According to r²SCAN, UCu5In (Pnma, orthorhombic) has a magnetic moment of 0.00 μB per atom. According to PBEsol+SOC, Hf2Mn3Ir (R-3m, rhombohedral) (remark: not the ground state) has a magnetic moment of 0.91 μB per atom. At the r2SCAN+rVV10 level, Sn2SiO4 (P2/c, monoclinic) shows a magnetic moment of 0.00 μB per atom. According to r²SCAN, CeY2PuP4 (P2/m, monoclinic) has a magnetic moment of 0.00 μB per atom. According to r²SCAN, CoPt4Al3 (I4/mmm, tetragonal) has a magnetic moment of 0.00 μB per atom. According to r²SCAN, CaSnO3 (R-3) has a magnetic moment of 0.00 μB per atom. According to r²SCAN, CsOsF8 (P4/nmm, tetragonal) has a magnetic moment of 0.00 μB per atom. At the r2SCAN+rVV10 level, C15H13Cl2CoN5S (P-1, triclinic) shows a magnetic moment of 0.00 μB per atom. According to vdW-DF2, YCo3B2 (P6/mmm) has a magnetic moment of 0.00 μB per atom. At the r²SCAN level, TiPd4In3 (I4/mmm, tetragonal) shows a magnetic moment of 0.00 μB per atom. According to r2SCAN+U, Ca2MoF8 (C2/m) has a magnetic moment of 0.18 μB per atom. At the r2SCAN+rVV10 level, InAlN2 (Pmc21) shows a magnetic moment of 0.00 μB per atom. According to r²SCAN, Ti3Co2Ga4 (C2/m, monoclinic) has a magnetic moment of 0.00 μB per atom. At the r²SCAN level, LiCu5AgBe3 (P4mm, tetragonal) shows a magnetic moment of 0.00 μB per atom. At the HSE06 level, Mn2FePtNi8 (Cm, monoclinic) (-0.8% biaxial strain in the (100) plane) shows a magnetic moment of 1.42 μB per atom. At the r²SCAN level, Nb6Cr5Mn (Immm) shows a magnetic moment of 0.30 μB per atom. According to r2SCAN+U, K4CuV5O15Cl (P4, tetragonal) has a magnetic moment of 0.04 μB per atom. At the r²SCAN level, Np2NiIr3 (R-3m, rhombohedral) shows a magnetic moment of 1.22 μB per atom. At the r2SCAN+U level, Ca2AlCrO5 (Ima2, orthorhombic) shows a magnetic moment of 0.00 μB per atom. At the r²SCAN level, RbCuCl2F (I4/mcm, tetragonal) shows a magnetic moment of 0.00 μB per atom. According to r²SCAN, Hf6NbN7 (R-3, rhombohedral) has a magnetic moment of 0.00 μB per atom. At the r²SCAN level, CsNa4Hg3F12 (Im-3, cubic) shows a magnetic moment of 0.05 μB per atom. According to r²SCAN, CsNpSbO6 (Imma, orthorhombic) has a magnetic moment of 0.00 μB per atom. At the r²SCAN level, NaCu2AmF8 (I422) shows a magnetic moment of 0.33 μB per atom.